First-principles data

Crystal, Symmetry, System, Functional, Remark, Result
SrGaAlS4, "P4/nbm, #125", "aluminum vacancy (V_Al), in the growth that favours it most", r²SCAN with HSE06 band edges, further charges may be stable, defect formation energy at the valence band maximum (q = -3) 9.01 eV
YAg2GaS4, "P1, #1", "magnesium-on-gallium substitution (Mg_Ga), site 1a at 0.43 0.55 0.52, in the growth that favours it most", r²SCAN with HSE06 band edges, further charges may be stable, defect formation energy at the valence band maximum (q = +1) 0.50 eV; defect formation energy at the valence band maximum (q = -1) 0.22 eV
wolframite indium niobate, -, "ytterbium-on-indium substitution (Yb_In), in the growth that favours it most", r²SCAN with HSE06 band edges, -, defect formation energy at the valence band maximum (q = +1) 0.29 eV; defect formation energy at the valence band maximum (q = 0) 0.28 eV; defect formation energy at the valence band maximum (q = -1) 4.15 eV
ordered CuGaSe0.5S1.5, "C2, #5", "fluorine-on-selenium substitution (F_Se), in the growth that favours it most", r²SCAN with HSE06 band edges, -, defect formation energy at the valence band maximum (q = +1) 0.59 eV; defect formation energy at the valence band maximum (q = 0) 2.15 eV; defect formation energy at the valence band maximum (q = -1) 3.25 eV; defect formation energy at the valence band maximum (q = -2) 5.84 eV; defect formation energy at the valence band maximum (q = -3) 8.09 eV
Sr4As2O, "I4/mmm, #139", "arsenic vacancy (V_As), in the growth that favours it most", r²SCAN+rVV10 with HSE06 band edges, further charges may be stable, defect formation energy at the valence band maximum (q = +3) -1.83 eV; defect formation energy at the valence band maximum (q = +2) -1.78 eV; defect formation energy at the valence band maximum (q = +1) -0.87 eV; defect formation energy at the valence band maximum (q = 0) 0.96 eV
orthorhombic zinc germanium nitride, "Pna21, #33", "nitrogen vacancy (V_N), site 4a at 0.1 0.14 0.39, in equilibrium with the phases into which the crystal would decompose", r²SCAN with HSE06 band edges, further charges may be stable, defect formation energy at the valence band maximum (q = +3) -0.55 eV; defect formation energy at the valence band maximum (q = +1) -0.15 eV; defect formation energy at the valence band maximum (q = 0) 2.48 eV; defect formation energy at the valence band maximum (q = -1) 5.55 eV; defect formation energy at the valence band maximum (q = -2) 9.73 eV
V2O5, Cmcm, "interstitial Li, in equilibrium with the phases into which the crystal would decompose", r²SCAN+rVV10 with HSE06 band edges, -, defect formation energy at the valence band maximum (q = +1) -1.84 eV; defect formation energy at the valence band maximum (q = 0) 0.95 eV; defect formation energy at the valence band maximum (q = -1) 5.52 eV
zircon-type lutetium orthovanadate, "I41/amd, #141", "chlorine-on-oxygen substitution (Cl_O), in the growth that favours it most", r²SCAN with HSE06 band edges, further charges may be stable, defect formation energy at the valence band maximum (q = 0) 2.31 eV